DFT results

L10 PdAg was studied in r²SCAN, where its volume per atom equals 16.0 Å3/atom.

VH<sub>4</sub>O<sub>2</sub>Cl<sub>2</sub> (space group C2/m) was studied in GGA-PBEsol (remark: not the ground state), where its highest spin moment of any atom equals 2.304 Bohr magnetons.

MnFe<sub>4</sub>Al<sub>3</sub> (space group P4/mmm) was studied in PET-OMat-S (machine-learned potential), where its B<sub>0</sub> equals 174 GPa.

Within HSE, ErZrBi (space group P4/nmm) (remark: doubtful) is found to have a N(E) within ~0.2 eV of E<sub>F</sub> of 1.285 states/eV per atom.

Within r²SCAN, ScMgPt<sub>2</sub>Al<sub>2</sub> (space group P-3m1) is found to have a L* (CIELAB colour) of 77, a CIELAB red-green coordinate a* of 3, a b* (CIELAB color) of 8 and a C* of 9.

Within r²SCAN, LiAcTh<sub>2</sub>N<sub>4</sub> (space group Cmcm) is found to have a splitting of the top two valence bands of 0.07 eV.

Nb2Ga4C5 (space group R-3m) was studied in r²SCAN, where its B<sub>0</sub> equals 187 GPa.

HgZnTe<sub>2</sub> (space group Ibam) was studied in an optimally tuned hybrid with spin-orbit coupling, where its calculated band gap equals 1.39 eV.